Computed values

crystal & space group & system & method & remark & result \\
\hline
AuBa3I2 & C2/m & - & r2SCAN+rVV10 & - & formation energy per atom -1.32 eV per atom \\
glassy As13Se41S31Te15 & - & - & r2SCAN+rVV10 & a learned potential made the glass & harmonic c_V at 500 K 0.341 J/(g K); harmonic c_V at 600 K 0.344 J/(g K) \\
AsClS & P3m1 & - & r2SCAN+D3(BJ) & - & lowest q = 0 optical phonon frequency ν_opt (minus sign if imaginary) 86.61 cm-1 \\
Sc6Mg7 & R-3m & - & DFT-r2SCAN & - & spectral reflectance R(λ) at 450 nm 45 %; spectral reflectance R(λ) at 550 nm 52 %; spectral reflectance R(λ) at 633 nm 56 %; spectral reflectance R(λ) at 650 nm 56 % \\
MnNb2Zr & P4/mmm & +4.5% uniaxial strain parallel to [110] & DFT-PBEsol & - & density of states within about 0.2 eV of the Fermi energy 0.936 states/eV per atom; avg. Fermi velocity v_F 3.695 10⁵ m/s; strain energy per atom 5.142 meV atom⁻¹; stress along the uniaxial loading direction (positive for tension) 2.917 GPa \\
Sc2Se6Tl2U & C2/m & - & DFT-HSE06 & - & theoretical direct band gap 2.14 eV \\
Mg2SeS & P3m1 & F on S's site, in the growth that favours it most & r2SCAN with HSE06 band edges & - & defect formation energy E^f for a mid-gap Fermi level 0.78 eV \\
GaSbV6 & Pm-3 & - & DFT-r2SCAN & - & slope of ln(magnetic moment) vs. ln(volume) 7.19; B 164 GPa \\
GeNb4Se8 & P63/mmc & - & DFT-r2SCAN & - & volume-normalised absorption cross-section of a small spherical particle in water over 400–700 nm 6.8 μm²/μm³; volume-normalised absorption cross-section of a small spherical particle in water over 700–1350 nm 1.3 μm²/μm³ \\
ordered GeSe0.5Te0.5 & - & freestanding sheet, -1.5% uniaxial strain along the shortest lattice vector & DFT (LDA) & - & direction-averaged hole mass m_h (harmonic mean) 0.103 m0; strain energy per atom 1.366 meV atom⁻¹; uniaxial stress (tension positive) -0.674 N/m \\
Ga3InN4 & P3m1 & - & DFT-r2SCAN & - & position of the strongest infrared absorption band 522 cm-1; intensity of the strongest IR band 2440 km/mol; total IR intensity 7443 km/mol; highest LO frequency of the IR-active modes 735 cm-1 \\
TlLa2NbMo2O12 & P-1 & - & DFT-r2SCAN & - & mass density 5.81 g cm⁻³; energy relative to competing phases 4 meV atom⁻¹; E_coh per atom 6.20 eV per atom \\
Al2Cu8Ge & C2/m & - & DFT-r2SCAN & - & Im ε_inter at ħω = 3 eV 11; Im ε_inter at ħω = 5 eV 7.3 \\
I4/mmm MoSi2(001) on F-43m AlSb(110) & - & - & r2SCAN+rVV10 with HSE06 band edges & this method failed a lab check: a barrier's change between two metals on one substrate & n-SBH 1.18 eV; p-SBH 0.37 eV \\
Al2CuPd9 & P4/mmm & - & DFT-r2SCAN & - & mean Bader effective charge Q_B of Pd -0.43 e; mean Bader effective charge Q_B of Cu 0.31 e; mean Bader effective charge Q_B of Al 1.80 e \\
SnZn3 & P-1 & - & DFT-r2SCAN & - & worst-axis ρ_0λ 31.0 ×10⁻¹⁶ Ω m² \\
CaHfSb2 & R-3m & - & r2SCAN+rVV10 & - & Fermi-level density of states 0.18 per eV per atom \\
Cs4PdPtH4 & Cmmm & - & GW (G0W0 from PBEsol) & - & theoretical energy band gap 2.17 eV \\
Ti3GeO8 & P2/m & - & DFT-r2SCAN & - & electronic contribution to the dielectric constant from r2SCAN 6.14 \\
BC2Zr6 & P-31m & - & DFT-HSE06 & - & formation energy per atom -0.61 eV per atom \\
half-Heusler HfIrSb & - & - & DFT-PBEsol & - & bulk modulus K 172 GPa \\
SnSb2Se5 & P1 & - & r2SCAN+rVV10 and r2SCAN & - & dimensionless Fröhlich coupling strength for electrons 1.24; polaronic binding energy of a conduction electron 22 meV; conduction-band polaron mass 0.91 m0; Fröhlich polaron coupling constant for holes 1.81; hole polaron binding energy 32 meV; m* (hole polaron) 1.9 m0 \\
Cl3SnTl & R-3 & neutral Tl vacancy, 30 atoms per supercell, pure elements as reference & MS-PBEl & doubtful: it includes the strain energy of another functional's geometry & E_form 1.69 eV \\
Hf5ZrRu4 & P4/mmm & Ru 3d core level, reference: ruthenium, in space group 194 & DFT-r2SCAN & - & core-electron binding energy (CEBE) measured from the Fermi level 279.85 eV; shift in binding energy -0.15 eV; initial-state shift -0.44 eV; final-state contribution to the core-level shift 0.29 eV \\